First-principles data

compound, symmetry, functional, result
AgLiTe, F4̄3m, SCAN0, cell volume V 268.7 Å³; number of atoms in the cell 12
double perovskite NbLa₂LiO₆, -, DFT-PBEsol, cell volume V (Z = 2) 253.2 Å³; volume per atom 12.66 Å³
RuPbS₄, Cmmm, MACE-MPA-0 (machine-learned potential), cell volume V 276.8 Å³; number of formula units Z 2; volume per atom 23.06 Å³
rubidium aluminate (RbAlO₂), I4̄2d, DFT-PBE, cell volume V (16 atoms) 255.8 Å³
double perovskite neodymium magnesium titanate, -, DFT-r2SCAN, cell volume V (Z = 2) 238.0 Å³; volume per atom 11.90 Å³
RbInS2, C2/c, HSE06+D3, cell volume V 1826 Å³; number of formula units Z 16
PdLaSiN, P4/nmm, DFT-HSE06, cell volume V (8 atoms) 132.3 Å³; volume per atom 16.54 Å³
AuCuO₂, C2/m, DFT-PBE, cell volume V 111.1 Å³; number of formula units Z 2